According to r²SCAN, Y$_{4}$AuC$_{2}$Bi (P$\bar{6}$m2) has a magnetization of 0.051 T and a P(E$_{F}$) of 18 %.